First-principles data

C2 N4 Ta1 Zr5 (P-6m2, no. 187) / DFT (LDA) (remark: doubtful: it includes the strain energy of another functional's geometry) / heat of formation: -1.57 eV/atom
Hf2 N2 Po1 (P6$_3$/mmc, no. 194) / DFT-r2SCAN / heat of formation: -1.48 eV/atom
Mo2 P1 Si1 (Imm2, no. 44) / DFT-r2SCAN / heat of formation: -0.47 eV/atom
ZnTa2O6 (Imm2) / DFT-r2SCAN / heat of formation: -2.75 eV/atom
MnSb2O6 (P-31m) / DFT-PBEsol / heat of formation: -1.48 eV/atom
Pr3NiGa10 (Pmmm) / DFT-r2SCAN / heat of formation: -0.65 eV/atom
Ga1 Pd2 Zr1 (Fm-3m, no. 225) / MS2 / heat of formation: -0.77 eV/atom
ordered AuIn$_{0.5}$Al$_{1.5}$ (P-4m2, no. 115) / DFT-r2SCAN / heat of formation: -0.39 eV/atom
Sn0.119Ti0.881O2 (P42/mnm), random alloy / DFT-r2SCAN / heat of formation: -3.13 eV/atom
Al1 Au2 Cu1 Zn1 (P2$_1$/m, no. 11) / DFT-r2SCAN / heat of formation: -0.24 eV/atom
Mn3 Nb4 Ru1 (Pmmm, no. 47) / DFT-r2SCAN / heat of formation: -0.05 eV/atom
ordered FeSi$_{0.5}$Ge$_{0.5}$ (P2$_1$, no. 4) / DFT-r2SCAN (remark: doubtful) / heat of formation: -0.04 eV/atom
PdCuNiSn2 (P3m1) / DFT-r2SCAN / heat of formation: -0.16 eV/atom
La4Bi2SbSe (P2/m) / r2SCAN+rVV10 / heat of formation: -1.59 eV/atom
Al1 Co4 Ni2 Pt2 Si3 (Fmm2, no. 42) / PET-OMat-S (machine-learned potential) / heat of formation: -0.34 eV/atom
HgZn2S2Te (P3m1) / DFT-r2SCAN / heat of formation: -0.54 eV/atom
Ni2Ru3 (R-3m) / rev-vdW-DF2 (remark: doubtful: it includes the strain energy of another functional's geometry) / heat of formation: 0.16 eV/atom
Si16 Ti15 V1 (Cm, no. 8) / DFT-r2SCAN / heat of formation: -0.77 eV/atom
ordered ZnSe$_{0.25}$S$_{0.75}$ (P6$_3$mc, no. 186) / DFT-r2SCAN / heat of formation: -0.94 eV/atom
cesium silver bismuth chloride double perovskite (Fm-3m, no. 225) / r2SCAN+rVV10 / heat of formation: -1.65 eV/atom
Zn4S3Te (P-4m2) / DFT-r2SCAN / heat of formation: -0.84 eV/atom
Sn2ZrF8 (C2/m) / r2SCAN-L (remark: doubtful: it includes the strain energy of another functional's geometry) / heat of formation: -3.00 eV/atom
Ta4AuIn3 (P4/mmm) / optB88-vdW / heat of formation: 0.18 eV/atom
SrVCoAs2 (I-4m2) / DFT-r2SCAN / heat of formation: -0.75 eV/atom